Simulation summary

1. MgFeP2O7 in P-1: r2SCAN+U magnetic moment 0.00 μB per formula unit
2. Pb4MoWCr2O12 in I4/mmm: rSCAN (remark: not the ground state; doubtful) magnetic moment 4.50 μB/formula unit
3. LiBaMgGaSiN4 in I-4: r2SCAN+rVV10 net moment per formula unit 0.00 μB
4. zincochromite (zinc chromite): DFT (r2SCAN) total magnetic moment 0.00 μB/formula unit
5. Co2OTe in P2_1/m: DFT-PBE total magnetic moment 0.00 μB per formula unit
6. RbNaZrSe3 in C2/c: r2SCAN+rVV10 total spin moment per formula unit 0.00 μB
7. thorium sesquisulfide (Th2S3) in Pnma: hybrid DFT (HSE06) total magnetic moment 0.00 μB/formula unit
8. Li4VO2F3 in P6_3/mmc: r2SCAN+rVV10 magnetic moment 0.00 μB/formula unit
9. BaLa2Mg in P4mm: DFT (r2SCAN) total magnetic moment 0.8 μB/formula unit
10. La2B8O15 in P2/c: DFT (r2SCAN) magnetic moment per formula unit 0.00 μB
11. SnPO4 in C2/m: hybrid DFT (HSE06) magnetic moment 0.00 μB per formula unit
12. LiFe2AgO6 in R32: DFT-PBEsol (remark: another spin order may be lower) total spin moment 5.68 μB per formula unit
13. thorium nitride iodide (ThNI) in P4/nmm: DFT (r2SCAN) net magnetic moment 0.00 μB per formula unit
14. Lu3Ni2Ge3 in Cmcm: DFT (r2SCAN) total spin moment per formula unit 0.00 μB
15. CeCoInCl6 in Pnn2: r2SCAN+U magnetic moment per formula unit 0.00 μB
16. Sm2MgSi2 in P4/mbm: DFT-PBE (remark: 4f moments left out) magnetic moment 0.00 μB/formula unit
17. Sc9Ti11Si12 in P-62m: DFT (r2SCAN) magnetic moment 7.12 μB per formula unit
18. TlCoO2 in I-42d: r2SCAN+rVV10 total magnetic moment 0.00 μB per formula unit
19. HgHf3Te2 in P4/mmm: r2SCAN+rVV10 total magnetic moment per formula unit 0.00 μB
20. KBaPS4 in Pnma: DFT (r2SCAN) net magnetic moment 0.00 μB/formula unit
21. Ni2FeSbO6 in R3: r2SCAN+U magnetic moment 5.0 μB/formula unit
22. clinopyroxene zinc metasilicate: DFT (r2SCAN) magnetic moment per formula unit 0.00 μB
23. LuMn5Sb6 in R-3: DFT (r2SCAN) total spin moment 19.54 μB/formula unit
24. Rb2LiGaF6 in R-3m: DFT (r2SCAN) net moment 0.00 μB/formula unit